Simulation summary

At the r2SCAN+U level, Sr$_2$MnNbO$_6$ (I4/m) shows a B/G of 1.96, a longitudinal sound velocity of 6.89 km/s, a transverse sound velocity of 3.79 km/s, a Debye velocity of 4.23 km/s, a Debye temperature T$_D$ of 543 K and a minimum phonon thermal conductivity of 1.5 W/(m K).